| Compound | Space group | Method | Result | measured |
|---|---|---|---|---|
| monoclinic GaAuLa2 | P21/m, monoclinic | DFT-r2SCAN | energy above the convex hull 59 meV atom⁻¹; cohesive energy 4.27 eV atom⁻¹; density of states at the Fermi level 0.74 per eV per atom; bare Sommerfeld coefficient 6.96 mJ/(mol K²); ρ_calc 8.03 g/cc; formation energy per atom including spin-orbit coupling -0.754 eV atom⁻¹ | - |
| orthorhombic Ag2Rh3Sr8 | Cmmm, orthorhombic | DFT-r2SCAN | energy above the convex hull 82 meV atom⁻¹; cohesive energy 2.96 eV atom⁻¹; density of states at the Fermi level 0.41 per eV per atom; bare Sommerfeld coefficient 12.5 mJ/(mol K²); ρ_calc 4.82 g/cc | - |
| Sr2Ca2Bi2Cu3O10 | I4/mmm | r2SCAN+U | energy above the convex hull 92 meV atom⁻¹; density of states at the Fermi level 0.11 per eV per atom; bare Sommerfeld coefficient 4.9 mJ/(mol K²); ρ_calc 6.41 g/cc; formation energy per atom including spin-orbit coupling -1.877 eV atom⁻¹ | density 6500 kg/m³ (Bi2223) |
| Sr2Cu4AuSb3 | P-4m2 | DFT-r2SCAN | energy above the convex hull 49 meV atom⁻¹; cohesive energy 3.53 eV atom⁻¹; density of states at the Fermi level 0.26 per eV per atom; bare Sommerfeld coefficient 6.2 mJ/(mol K²); ρ_calc 7.64 g/cc; formation energy per atom including spin-orbit coupling -0.507 eV atom⁻¹ | - |
| tetragonal FeCaGe | P4/nmm, tetragonal | DFT-r2SCAN | energy above the convex hull 99 meV atom⁻¹; cohesive energy 3.95 eV atom⁻¹; density of states at the Fermi level 0.017 per eV per atom; bare Sommerfeld coefficient 0.12 mJ/(mol K²); ρ_calc 4.65 g/cc | - |
| rhombohedral Ga8Pt6Si | R-3, rhombohedral | DFT-r2SCAN | energy above the convex hull 61 meV atom⁻¹; cohesive energy 4.71 eV atom⁻¹; density of states at the Fermi level 0.20 per eV per atom; bare Sommerfeld coefficient 6.9 mJ/(mol K²); ρ_calc 11.96 g/cc; formation energy per atom including spin-orbit coupling -0.589 eV atom⁻¹ | - |
| orthorhombic Y4N3F | Cmmm, orthorhombic | DFT-r2SCAN | energy above the convex hull 94 meV atom⁻¹; cohesive energy 6.09 eV atom⁻¹; density of states at the Fermi level 0.28 per eV per atom; bare Sommerfeld coefficient 5.28 mJ/(mol K²); ρ_calc 5.89 g/cc | - |
| monoclinic VMnTe3 | P21/m, monoclinic | r2SCAN+rVV10 | energy above the convex hull 39 meV atom⁻¹; cohesive energy 3.70 eV atom⁻¹; density of states at the Fermi level 0.37 per eV per atom; bare Sommerfeld coefficient 4.30 mJ/(mol K²); ρ_calc 6.42 g/cc; formation energy per atom including spin-orbit coupling -0.512 eV atom⁻¹ | - |
| hexagonal Al2MnSi | P63/mmc, hexagonal | DFT-r2SCAN | energy above the convex hull 58 meV atom⁻¹; cohesive energy 3.96 eV atom⁻¹; density of states at the Fermi level 0.30 per eV per atom; bare Sommerfeld coefficient 2.84 mJ/(mol K²); ρ_calc 4.17 g/cc | - |
| orthorhombic PtNb14Ta | Cmmm, orthorhombic | DFT-r2SCAN | energy above the convex hull 14 meV atom⁻¹; cohesive energy 6.59 eV atom⁻¹; density of states at the Fermi level 1.04 per eV per atom; bare Sommerfeld coefficient 39.0 mJ/(mol K²); ρ_calc 9.81 g/cc; formation energy per atom including spin-orbit coupling -0.115 eV atom⁻¹ | - |
| tetragonal Al6CrZr | P4/mmm, tetragonal | DFT-r2SCAN | energy above the convex hull 29 meV atom⁻¹; cohesive energy 4.18 eV atom⁻¹; density of states at the Fermi level 0.33 per eV per atom; bare Sommerfeld coefficient 6.32 mJ/(mol K²); ρ_calc 3.94 g/cc | - |
| MnSbSe3 | Pnma | r2SCAN+rVV10 | energy above the convex hull 9 meV atom⁻¹; cohesive energy 3.40 eV atom⁻¹; density of states at the Fermi level 0.23 per eV per atom; bare Sommerfeld coefficient 2.70 mJ/(mol K²); ρ_calc 5.76 g/cc; formation energy per atom including spin-orbit coupling -0.523 eV atom⁻¹ | - |
| tetragonal Ag2Ba | I41/amd, tetragonal | DFT-r2SCAN | energy above the convex hull 19 meV atom⁻¹; cohesive energy 2.86 eV atom⁻¹; density of states at the Fermi level 0.47 per eV per atom; bare Sommerfeld coefficient 3.36 mJ/(mol K²); ρ_calc 6.46 g/cc | - |
| tetragonal AuAg3Pd4 | I4/mmm, tetragonal | DFT-r2SCAN | energy above the convex hull 12 meV atom⁻¹; cohesive energy 3.63 eV atom⁻¹; density of states at the Fermi level 0.42 per eV per atom; bare Sommerfeld coefficient 7.92 mJ/(mol K²); ρ_calc 12.25 g/cc; formation energy per atom including spin-orbit coupling -0.079 eV atom⁻¹ | - |
| monoclinic AgPtBa2 | P21/m, monoclinic | DFT-r2SCAN | energy above the convex hull 23 meV atom⁻¹; cohesive energy 3.74 eV atom⁻¹; density of states at the Fermi level 0.56 per eV per atom; bare Sommerfeld coefficient 5.24 mJ/(mol K²); ρ_calc 7.39 g/cc; formation energy per atom including spin-orbit coupling -0.548 eV atom⁻¹ | - |
| monoclinic Ni2CuSe3 | P21/m, monoclinic | r2SCAN+rVV10 | energy above the convex hull 129 meV atom⁻¹; cohesive energy 3.87 eV atom⁻¹; density of states at the Fermi level 0.66 per eV per atom; bare Sommerfeld coefficient 9.30 mJ/(mol K²); ρ_calc 6.52 g/cc | - |